Computed values

crystal; space group; case; theory; remark; result
C2Nb2V; #166; -; PBEsol+DMFT; -; Sommerfeld coefficient γ 5.260 mJ/(mol K²)
amorphous In83Si10W7 oxide; -; -; r²SCAN+rVV10; a learned potential made the glass; "vibrational entropy S_vib at 300 K 2.59 k_B per atom; zero-point energy 66.4 meV/atom"
AsCaRh; #198; 6 GPa; PBEsol+DMFT; -; Sommerfeld coefficient γ 1.641 mJ/(mol K²)
MoSe2; P-3m1; -; PBEsol+DMFT; -; Sommerfeld coefficient γ 2.223 mJ/(mol K²)
Ca8Au3Si12; Amm2; -; r²SCAN, harmonic; -; "r2SCAN ratio of the top to the bottom of the first phonon gap (1 if gapless) 1.07; vibrational zero-point energy at the r²SCAN level 39.2 meV/atom; r²SCAN-calculated S_vib at 298 K 681 J/(mol K)"
LaZrGa; P4/nmm; -; r2SCAN; -; "energy above the ground-state hull 66 meV/atom; crystal binding energy relative to isolated atoms 4.60 eV per atom; total density of states (TDOS) at EF 0.95 per eV per atom; Sommerfeld constant without mass enhancement 6.75 mJ/(mol K²); ρ 6.30 g/cm³"
VCoB; P-62m; -; r2SCAN; -; "energy above the ground-state hull 66 meV/atom; crystal binding energy relative to isolated atoms 5.74 eV per atom; total density of states (TDOS) at EF 0.37 per eV per atom; Sommerfeld constant without mass enhancement 2.58 mJ/(mol K²); ρ 7.07 g/cm³"
BiInSnSr; #47; -; r²SCAN+rVV10; -; "energy above the ground-state hull 79 meV/atom; crystal binding energy relative to isolated atoms 3.12 eV per atom; total density of states (TDOS) at EF 0.40 per eV per atom; Sommerfeld constant without mass enhancement 3.80 mJ/(mol K²); ρ 7.51 g/cm³; DFT+SOC formation energy -0.470 eV per atom"
PPd3Sb; #14; -; r2SCAN; -; "energy above the ground-state hull 77 meV/atom; crystal binding energy relative to isolated atoms 4.05 eV per atom; total density of states (TDOS) at EF 0.31 per eV per atom; Sommerfeld constant without mass enhancement 3.70 mJ/(mol K²); ρ 9.11 g/cm³; DFT+SOC formation energy -0.393 eV per atom"
EuHg; Pm-3m; -; r2SCAN; -; "energy above the ground-state hull 0.0 meV/atom; crystal binding energy relative to isolated atoms 1.95 eV per atom; total density of states (TDOS) at EF 0.69 per eV per atom; Sommerfeld constant without mass enhancement 3.22 mJ/(mol K²); ρ 10.19 g/cm³; DFT+SOC formation energy -0.689 eV per atom"
C12H12Ag2CoN8; #114; -; r²SCAN+rVV10; -; "isochoric molar heat capacity at 50 K 88 J/(mol K); isochoric molar heat capacity at 100 K 175 J/(mol K); isochoric molar heat capacity at 200 K 266 J/(mol K); isochoric molar heat capacity at 298 K 354 J/(mol K); isochoric molar heat capacity at 600 K 570 J/(mol K); isochoric molar heat capacity at 1000 K 704 J/(mol K)"
Cs3Te6Th2Y; #12; -; r²SCAN+rVV10; -; "energy above the ground-state hull 22 meV/atom; crystal binding energy relative to isolated atoms 4.35 eV per atom; total density of states (TDOS) at EF 0.53 per eV per atom; Sommerfeld constant without mass enhancement 15.1 mJ/(mol K²); ρ 6.04 g/cm³; DFT+SOC formation energy -1.477 eV per atom"